Computed values

ordered SrHf<sub>0.5</sub>Ti<sub>0.5</sub>O<sub>3</sub> (Pmm2); r2SCAN meta-GGA; conventional cell volume: 130.2 Å³; number of atoms in the cell: 10
rhombohedral silver tantalate (R3c); B3LYP; conventional cell volume (hexagonal axes): 375.9 Å³; number of atoms in the cell: 30
TaRuRhCu (P4mm); PET-OMat-S (machine-learned potential); conventional cell volume: 58.01 Å³; number of formula units Z: 1
BiCd<sub>2</sub>SbO<sub>6</sub> (R3); r2SCANh; conventional cell volume (hexagonal axes, Z = 3): 410.4 Å³
C<sub>22</sub>H<sub>28</sub>I<sub>4</sub>N<sub>4</sub>O<sub>2</sub>PtS<sub>2</sub> (P-1); r2SCAN+rVV10; conventional cell volume (63 atoms): 740.2 Å³
titanium digermanide (P6<sub>2</sub>22); SevenNet-l3i5 (machine-learned potential); conventional cell volume (9 atoms): 145.6 Å³; volume per atom: 16.17 Å³
ZnCoTe<sub>3</sub>O<sub>8</sub> (C2); r2SCAN+U; conventional cell volume: 766.0 Å³; number of formula units Z: 4
In<sub>2</sub>SeS (P-6m2); PBE+D3(BJ); conventional cell volume: 220.0 Å³; number of formula units Z: 2; volume per atom: 27.50 Å³
In<sub>5</sub>GaP<sub>3</sub>As<sub>3</sub> (P31m); PET-OMat-S (machine-learned potential); conventional cell volume: 323.9 Å³; number of formula units Z: 1; volume per atom: 26.99 Å³
RuV2O6 (Pc); r2SCAN+U; conventional cell volume: 180.9 Å³; number of formula units Z: 2
Ba<sub>8</sub>Cu<sub>3</sub>Au<sub>3</sub>Zn<sub>2</sub> (P1); SevenNet-l3i5 (machine-learned potential); conventional cell volume: 549.1 Å³; number of formula units Z: 1
Sr2MgAsP (Cmc21); r2SCAN+rVV10; conventional cell volume (20 atoms): 552.0 Å³